DFT results

Formula & Symmetry & Case & Method & Result \\
\hline
Cs$_{2}$NaSbO$_{4}$ & I$\bar{4}$ & - & revM11 & calculated band gap 9.71 eV \\
MnNiTe2O8 & P-3m1 & - & mTASK & largest spin moment on one atom 3.265 μB \\
4H-PbI$_{2}$ & - & - & r2SCAN+rVV10 and r2SCAN & electron Frohlich coupling 2.18; electron polaron binding 29 meV; electron polaron mass 0.59 m_e; hole Frohlich coupling 3.46; hole polaron binding 48 meV; hole polaron mass 2.0 m_e \\
Nb3AlC2 & P63/mmc & (10-10) surface, ending in 0.5 Al (out of NbAl) over Nb (out of NbC), C (out of NbC), NbAl0.5 (out of NbAl) and NbC & r²SCAN & work function 3.95 eV \\